Simulation summary

| Formula | Space group | Functional | Remark | Magnetic moment [μB/formula unit] |
|---|---|---|---|---|
| NaLiZnO2 | P3m1 | r2SCAN | - | 0.00 |
| tetragonal ZrTiIr4Zn2 | P4/mmm | r2SCAN | - | 0.00 |
| rhombohedral Sr3CoPtO6 | R-3c | LDA | another spin order may be lower | 3.00 |
| cubic Li2BeGe | F-43m | r2SCAN+rVV10 | - | 0.00 |
| tetragonal MgIn2S4 | P4122 | r2SCAN | - | 0.00 |
| rhombohedral Rb4Ce3InS8 | R-3m | r2SCAN+rVV10 | - | 2.90 |
| Nb2Te2S | P21/m | r2SCAN | - | 0.00 |
| monoclinic FeTaSe3 | P21/m | r2SCAN+rVV10 | - | 0.00 |
| orthorhombic CsCe2S6 | Immm | r2SCAN+rVV10 | - | 1.00 |
| tetragonal AgAuPbSn4Bi | I-4 | PBEsol | - | 0.00 |
| hexagonal V2MoS6 | P-6m2 | sX-LDA | another spin order may be lower | 2.05 |
| cubic Cu4HfSe4 | P-43m | r2SCAN | - | 0.00 |
| cubic Cs2HgFeCl6 | Fm-3m | r2SCAN+rVV10 | - | 4.1 |
| trigonal InTiAs2 | P3m1 | PBEsol | another spin order may be lower | 0.67 |
| cubic Sc6GaAl | Pm-3 | r2SCAN | - | 0.00 |
| ReLi2Cl6 | R-3 | PBEsol | not the ground state | 3.00 |
| CaCrOS | Cmc21 | PBEsol | - | 0.00 |
| cubic ThIr3 | Pm-3m | PBE | - | 0.00 |
| orthorhombic SrPdO3 | Pnma | r2SCAN | - | 0.00 |
| cubic Mn3Pd20P6 | Fm-3m | PBE | - | 14.09 |
| PbO | I41/a | HSE06 | - | 0.00 |
| cubic VTe2 | Pa-3 | v2-sregTM | - | 3.00 |
| Mg2CoO4 | Fd-3m | r2SCAN | - | 0.00 |
| tetragonal KLaCr2O6 | P4/mmm | PBEsol | another spin order may be lower | 4.00 |
| CsTcHBr6 | P-1 | r2SCAN+rVV10 | - | 0.00 |
| tetragonal PbTiO3 | P4mm | HSE06 | - | 0.00 |
| Ni2MnAl | I4/mmm | r2SCAN | - | 4.83 |
| rhombohedral Bi2(SO4)3 | R-3 | HSE06 | - | 0.00 |
| beta-TiCl3 | P63/mcm | rev-vdW-DF2 | - | 0.00 |
| NaHfTaV2Ge2O | P4/nmm | r2SCAN | - | 0.00 |
| hexagonal LiZr2S3 | P63/mmc | r2SCAN | the magnetic order is undecided | 0.53 |
| monoclinic CrTe2I | C2/m | HSE06+D3(BJ) | other calculations of this phase find no net moment | 3.0 |